{"formula": "CsCdSb", "sg": "P4/nmm, No. 129", "xc": "PET-OMAD-S (machine-learned potential)", "unit cell volume [Å³]": 211.6, "number of formula units Z": 2, "volume per atom [Å³]": 35.26}
{"formula": "SrGaN", "sg": "P4/nmm", "xc": "HSE", "unit cell volume [Å³]": 112.4, "number of formula units Z": 2, "volume per atom [Å³]": 18.73}